* CsAuCl4 (C2/c): r2SCAN+rVV10 entropy of lattice vibrations at 50 K 60.0 J/(mol K), entropy of lattice vibrations at 100 K 120.6 J/(mol K), entropy of lattice vibrations at 200 K 203.4 J/(mol K), entropy of lattice vibrations at 298 K 258.0 J/(mol K), entropy of lattice vibrations at 600 K 358.8 J/(mol K), entropy of lattice vibrations at 1000 K 434.4 J/(mol K)
* triclinic MnTaO4 (P-1, No. 2): r2SCAN+U entropy of lattice vibrations at 50 K 6.0 J/(mol K), entropy of lattice vibrations at 100 K 23.4 J/(mol K), entropy of lattice vibrations at 200 K 66.6 J/(mol K), entropy of lattice vibrations at 298 K 106.2 J/(mol K), entropy of lattice vibrations at 600 K 195.0 J/(mol K), entropy of lattice vibrations at 1000 K 267.0 J/(mol K)